First-principles data

When rhombohedral FeCoPt5 (R3m) (+1.5% [0001] uniaxial strain, lateral dimensions fixed) is calculated with GGA-PBEsol, the net magnetic moment is 0.9 μB per atom.

When tetragonal CoGaRhO4 (P4122) (600 K) is calculated with r2SCAN+U, the lattice thermal conductivity is 14 W/(m K), the isotopically pure lattice thermal conductivity is 14 W/(m K), the lattice thermal conductivity in 100 nm grains is 7.4 W/(m K), the lattice thermal diffusivity is 4.0 mm²/s, the isochoric heat capacity is 3.56 MJ/(m³ K) and the heat capacity weighted anharmonic linewidth percent of frequency is 1.9.

When GeSe monolayer supported on Zn(0001) is calculated with r2SCAN+rVV10 with HSE06 band edges (remark: this method failed a lab check: a barrier's change between two contacts, against spectra), the electron barrier is 0.764 eV and the hole barrier is 1.107 eV.

When NiMnP2O7 (C2) (at 300 K) is calculated with r2SCAN+U, the frequency below which heat is carried (50%) is 133 cm-1 and the frequency below which heat is carried (90%) is 391 cm-1.

We ran r2SCAN+rVV10 on SnSe monolayer supported on VTe2 and found that its unrelaxed work of separation is 0.389 J/m², its spacing is 3.28 Å, its work function of the contact is 4.81 eV and its change of vacuum level on adding the sheet is -0.166 eV.

We ran r²SCAN on orthorhombic MgHfZnGa (Pmmm) and found that its interband ε2 (0.5 eV) is 26, its interband ε2 (0.75 eV) is 25, its interband ε2 (1 eV) is 21, its interband ε2 (1.25 eV) is 20, its interband ε2 (1.5 eV) is 18 and its interband ε2 (2 eV) is 17.

We ran r2SCAN with HSE06 band edges on a vanadium-for-calcium substitution in monoclinic Ca2B6O11 (dicalcium hexaborate) (P21/c) (at (0.42, 0.16, 0.64) on a 4e lattice site) and found that its transition level above valence band (+3/+2) is 0.23 eV, its transition level below conduction band (+3/+2) is 7.29 eV, its transition level above valence band (+2/+1) is 0.58 eV, its transition level below conduction band (+2/+1) is 6.95 eV, its transition level above valence band (+1/0) is 2.63 eV and its transition level below conduction band (+1/0) is 4.89 eV.

When ilmenite zinc metastannate is calculated with Boltzmann equation in the hybrid HSE06, the share of the lattice thermal conductivity that is tunnelling between modes at 300 K by the Boltzmann equation in HSE06 is 5.55 %, the ratio of the best direction's lattice thermal conductivity to the worst's at 300 K by the Boltzmann equation in HSE06 is 1.44, the lattice thermal conductivity in its worst direction at 300 K by the Boltzmann equation in HSE06 is 5.05 W/(m K), the mean width of the phonons, as a share of their frequency, at 300 K by the Boltzmann equation in HSE06 is 2.41 % and the mean lattice thermal conductivity in HSE06 at 300 K is 6.5 W/(m K).

When Ba3Au2In9 (Immm) is calculated with r²SCAN, the states at the Fermi level per eV per atom of its element (Ba 5d) is 0.51, the states at the Fermi level per eV per atom of its element (Au 5d) is 0.081, the states at the Fermi level per eV per atom of its element (In 5s) is 0.073 and the states at the Fermi level per eV per atom of its element (In 5p) is 0.31.

We ran r²SCAN on hexagonal Nb2MnCo3 (P63/mmc) and found that its shear modulus is 72 GPa.

When rhombohedral Rh3Bi2S2 (R-3m) is calculated with r²SCAN, the electrons per atom (filled shells, Rh 4d) is 8.3, the band centre from the Fermi level (filled shells, Rh 4d) is -2.74 eV, the electrons per atom (filled shells, Bi 6s) is 1.8, the band centre from the Fermi level (filled shells, Bi 6s) is -11.34 eV, the electrons per atom (filled shells, Bi 6p) is 2.8 and the band centre from the Fermi level (filled shells, Bi 6p) is -3.98 eV.

When tetragonal Ta3NbRe2 (P4/mmm) is calculated with HSE, the bulk modulus is 257 GPa.

We ran HSE on SrPdSn (Pnma) and found that its calculated band gap is 0.0 eV.

When an In0.6875Al0.125Ga0.1875As/In0.6875Al0.3125As0.1875P0.8125 heterostructure (substrate: InP(001)) is calculated with HSE06 + spin-orbit coupling, the electron barrier from the first layer into the second is 0.578 eV, the hole barrier from the first layer into the second is 0.411 eV, the calculated first layer's gap is 0.708 eV and the calculated second layer's gap is 1.70 eV.

We ran r2SCAN + spin-orbit coupling on electrons in SrZrV2O8 (P-3m1) and found that its Seebeck coefficient at 900 K (doping 1e+18 per cm³) is -756 μV/K, its Seebeck coefficient at 900 K (doping 1e+19 per cm³) is -558 μV/K, its Seebeck coefficient at 900 K (doping 1e+20 per cm³) is -361 μV/K and its Seebeck coefficient at 900 K (doping 1e+21 per cm³) is -174 μV/K.

We ran r²SCAN on ZrCuP (I4/mmm) and found that its electrons per atom (filled shells, Zr 4d) is 3.3, its band centre from the Fermi level (filled shells, Zr 4d) is -3.14 eV, its electrons per atom (filled shells, Cu 3d) is 9.7, its band centre from the Fermi level (filled shells, Cu 3d) is -3.72 eV, its electrons per atom (filled shells, P 3p) is 3.8 and its band centre from the Fermi level (filled shells, P 3p) is -4.79 eV.

When tetragonal SrScMgPt2 (I-4m2) is calculated with r²SCAN, the calculated band gap with spin-orbit coupling is 0.00 eV.

We ran r²SCAN on a neutral vacant nitrogen site (Va_N) in tetragonal La6Ge3N2 (I4/mmm) and found that its change of the net moment by a vacancy is 0.00 μB.

We ran r2SCAN+rVV10 on a-Ga2O3-GeO2 (molar ratio 53.8:46.2) (remark: a learned potential made the glass) and found that its harmonic heat capacity (100 K) is 0.202 J/(g K), its harmonic heat capacity (150 K) is 0.304 J/(g K), its harmonic heat capacity (200 K) is 0.385 J/(g K), its harmonic heat capacity (250 K) is 0.447 J/(g K), its harmonic heat capacity (300 K) is 0.495 J/(g K) and its harmonic heat capacity (400 K) is 0.558 J/(g K).

We ran r²SCAN on orthorhombic Y4GaSiN (Cmcm) and found that its plasmonic quality −ε1/ε2 at 633 nm is 0.01, its sunlight absorbed by an opaque piece is 52 %, its daylight through a 10 nm film is 37 %, its width of hyperbolic range is 0.00 eV and its mean interband ε2 from 800 to 2500 nm is 25.

When orthorhombic YPtAlGe (Cmcm) (same cell size and shape as LaPtAlGe) is calculated with GGA-PBEsol, the density of states within about 0.2 eV of the Fermi level is 0.599 states/eV per atom.

We ran PET-OMAD-S (machine-learned potential) on L12 trititanium aluminide and found that its formation energy is -0.3 eV per atom. As measured, Ti3Al (P63/mmc) has a formation enthalpy of -101.2 kJ/mol (from fcc Al and alpha-Ti).

We ran r2SCAN+rVV10 on a neutral vacant aluminum site (Va_Al) (next to 4 Al and 12 Mn) in trigonal HfMn8Al3 (P3m1) (36 atoms per supercell, pure elements as reference) (remark: doubtful: it includes the strain energy of another functional's geometry) and found that its formation energy is 7.5 eV.

When trigonal InAlIrO6 (P-31c) is calculated with r2SCAN shifted to the HSE06 gap, the refractive index at long wavelengths is 2.72, the electronic permittivity is 7.38, the refractive index at 589 nm is 3.88, the birefringence at long wavelengths is 0.288, the birefringence at 589 nm is 0.572 and the onset of direct absorption at 1 per μm is 1.82 eV.

When the tetragonal LiHgAsS4 (211) surface (I-4) is calculated with r2SCAN+rVV10, the surface energy is 0.4 J/m².

We ran r2SCAN+rVV10 on triclinic C24H30B2N2O2 (P-1) and found that its elastic constant (C45) is -0.3 GPa, its elastic constant (C46) is 1.0 GPa and its elastic constant (C56) is -0.2 GPa.

We ran r2SCAN + spin-orbit coupling on p-type transport in rhombohedral CoAuSe2 (R-3m) (remark: The undoped crystal's own electrons and holes change the coefficient by 10 μV/K or more up to 10²⁰ per cm³ at 300 K, up to 10²⁰ at 600 K and up to 10²¹ at 900 K, and the second set's often at heavier doping and lower temperature too. Those values, of which some even have their sign reversed, hang on the overlap, and on giving electrons and holes the same relaxation time. r2SCAN can close a real gap. HSE06 gives these bands a gap of 0.36 eV) and found that its Seebeck coefficient at 900 K (doping 1e+18 per cm³) is -95 μV/K, its Seebeck coefficient at 900 K (doping 1e+19 per cm³) is -93 μV/K, its Seebeck coefficient at 900 K (doping 1e+20 per cm³) is -73 μV/K and its Seebeck coefficient at 900 K (doping 1e+21 per cm³) is 68 μV/K.

We ran r²SCAN on triclinic Tl2Cu3(SeO3)6 (P-1) and found that its gap slope with pressure is -19.1 meV/GPa, its calculated gap slope with log volume is 0.47 eV, its calculated least direct gap slope with log volume is 1.17 eV, its log moment slope with log volume is 0.02 and its hydrostatic bulk modulus is 24.8 GPa.

When hexagonal vanadium diboride (300 K) is calculated with r²SCAN (remark: metallic, and in good metals electrons carry most of the heat; the lattice part leaves out scattering by electrons, so may be too high), the electronic thermal conductivity by Wiedemann Franz at 300 K is 91 W/(m K), the lattice thermal conductivity is 100 W/(m K), the isotopically pure lattice thermal conductivity is 110 W/(m K), the lattice thermal conductivity in 100 nm grains is 33 W/(m K), the lattice thermal diffusivity is 32 mm²/s, the isochoric heat capacity is 3.19 MJ/(m³ K) and the heat capacity weighted anharmonic linewidth percent of frequency is 0.39. When it is measured, the thermal conductivity is 42 W/(m K) (hexagonal).

We ran r2SCAN+rVV10 with HSE06 band edges on Fm-3m La(111) on P63/mmc MoS2(0001) (remark: this method failed a lab check: a barrier's change between two metals on one substrate) and found that its electron barrier is 0.512 eV and its hole barrier is 0.934 eV.

We ran HSE on tetragonal CuCd2InS4 (I-4) and found that its calculated band gap is 1.5 eV.

We ran HSE on (10-11)-oriented Ti5Si3 contact on (001)-oriented silicon, with nitrogen substituted for silicon at the interface (sheet concentration of 1.69×10¹⁴ atoms/cm²) (remark: another sort of site lies lower; the contact is strongly strained; an idealized interface; the same calculation in r2SCAN failed its lab check) and found that its segregation energy (from the interior of Si) is -4.57 eV, its segregation energy (from the interior of Ti5Si3) is -3.83 eV and its partition energy (inside Ti5Si3 less inside Si) is -0.75 eV.